First-principles data

perovskite dysprosium orthogallate
functional: r2SCAN
cell volume (Z = 4): 218.6 Å³
volume per atom: 10.93 Å³

MoNbAl4 [P2, monoclinic]
functional: PBE
cell volume (18 atoms): 291.9 Å³